At the r²SCAN level, Pd2AuGaO5 in P2/m shows a net magnetic moment of 0.0 μB/atom.